Calculations on TiS5 (Cmcm) with r2SCAN+rVV10 yield a unit cell volume of 487.4 Å³ and a number of atoms in the cell of 24.
Calculations on BaCaSiBi (Pmmm) with HSE yield a unit cell volume (Z = 1) of 124.1 Å³.
With PET-MAD-S 1.6 (machine-learned potential), we obtain for lead mercury sulfide (PbHg3S4) (I-42m) a unit cell volume (16 atoms) of 451.8 Å³.
Calculations on InWOCl4 (C2/m) with r2SCAN+rVV10 yield a unit cell volume of 314.2 Å³ and a number of formula units Z of 2.
Calculations on zincblende ZnS with DFT-LDA yield a unit cell volume (Z = 4) of 149.4 Å³.
With r²SCAN, we obtain for indium gallium aluminum antimonide (InGaAl3Sb5) (Cm) a unit cell volume of 609.1 Å³, a number of atoms in the cell of 20 and a volume per atom of 30.46 Å³.
Calculations on FrTmO2 (P63/mmc) with r²SCAN yield a unit cell volume of 148.2 Å³ and a number of atoms in the cell of 8.
With GGA-PBEsol, we obtain for ThRh2 (P63/mmc) a unit cell volume (Z = 2) of 110.4 Å³ and a volume per atom of 18.40 Å³.
With SevenNet-l3i5 (machine-learned potential), we obtain for LaAg2 (Imma) a unit cell volume (12 atoms) of 302.0 Å³.
Calculations on antifluorite Rb2Se (Fm-3m) with CHGNet 0.3.0 (machine-learned potential) yield a unit cell volume (Z = 4) of 532.3 Å³.
Calculations on tantalum niobium cobalt silicide (TaNb3Co2Si4) (Cm) with HSE yield a unit cell volume (20 atoms) of 276.4 Å³.
With GGA-PBE, we obtain for the Pb-Al compound PbAl2 (Immm) a unit cell volume (Z = 2) of 137.6 Å³ and a volume per atom of 22.94 Å³.
With r²SCAN, we obtain for TiSr2SiO6 (Fm-3m) a unit cell volume of 430.8 Å³ and a number of atoms in the cell of 40.
With vdW-DF2, we obtain for yttrium indium oxide (YInO3) (P63cm) a unit cell volume (Z = 6) of 451.7 Å³ and a volume per atom of 15.06 Å³.
With r²SCAN, we obtain for manganese nitride (MnN) (F-43m) a unit cell volume (Z = 4) of 87.76 Å³.
With LAK, we obtain for rhombohedral TaAgO3 (R3c) a unit cell volume (hexagonal axes, 30 atoms) of 374.4 Å³.